First-principles data

CdZrO3 (Pna21) by r²SCAN → volume of the unit cell (Z = 4) 252.8 Å³
AlMn8Ti3 (P3m1) by r²SCAN → volume of the unit cell (12 atoms) 146.5 Å³
Cs4Sb2O5 (Cm) by r²SCAN → volume of the unit cell (Z = 2) 601.9 Å³, volume per atom 27.36 Å³
LiIrPtGa4 (P4/mmm) by r²SCAN → volume of the unit cell (Z = 1) 106.9 Å³
ZnSrPF (P4/nmm) by TPSS → volume of the unit cell (8 atoms) 146.4 Å³
Mn3CdTe4 (P-4m2) by r²SCAN → volume of the unit cell 258.6 Å³, number of formula units Z 1
Pt4GdP6 (C2/c) by PBE+U → volume of the unit cell 765.6 Å³, number of formula units Z 4
GeBi2Se2Te2 (R3m) by rev-vdW-DF2 → volume of the unit cell (hexagonal axes, Z = 3) 627.0 Å³
ZnCdMgTe3 (P63mc) by MACE-MPA-0 (machine-learned potential) → volume of the unit cell (Z = 2) 405.9 Å³, volume per atom 33.82 Å³
PbNiRuCd (F-43m) by r2SCAN-L → volume of the unit cell (Z = 4) 270.9 Å³, volume per atom 16.93 Å³
W2TaEr2CsO12 (C2/c) by PBE0 → volume of the unit cell 1484 Å³, number of formula units Z 4
TaInSr2N4 (C2/m) by PET-MAD-S 1.6+D3(BJ) (machine-learned potential) → volume of the unit cell 221.9 Å³, number of formula units Z 2
In3B2As4Sb (Cm) by PET-MAD-S 1.6 (machine-learned potential) → volume of the unit cell (Z = 2) 452.9 Å³
tetragonal PbCsBr3 by r2SCAN+rVV10 → volume of the unit cell 395.0 Å³, number of atoms in the cell 10
MnZnAl (I4mm) by r²SCAN → volume of the unit cell (Z = 2) 85.14 Å³
InAg3Sr4 (Pmm2) by r²SCAN → volume of the unit cell 262.1 Å³, number of formula units Z 1
Sn2CuAg5 (Pm) by SevenNet-0 (machine-learned potential) → volume of the unit cell 149.3 Å³, number of formula units Z 1, volume per atom 18.67 Å³
Ga2BAsS2 (P3m1) by r2SCAN+rVV10 → volume of the unit cell 112.0 Å³, number of atoms in the cell 6
La4Ti3O12 (R-3) by GGA-PBEsol → volume of the unit cell (hexagonal axes, Z = 3) 688.5 Å³
Pt3SnS8 (P2/m) by r2SCAN+D3(BJ) → volume of the unit cell (Z = 1) 239.2 Å³
RbCrTe2 (R3m) by r2SCAN+rVV10 → volume of the unit cell (hexagonal axes) 366.5 Å³, number of atoms in the cell 12, volume per atom 30.54 Å³
Na2O (Fm-3m) by r²SCAN → volume of the unit cell (12 atoms) 166.2 Å³
Au3Sr2BaO6 (C2/m) by SevenNet-0 (machine-learned potential) → volume of the unit cell (24 atoms) 519.4 Å³, volume per atom 21.64 Å³
C20H10N4O2 (P-1) by r2SCAN+D3(BJ) → volume of the unit cell 354.2 Å³, number of atoms in the cell 36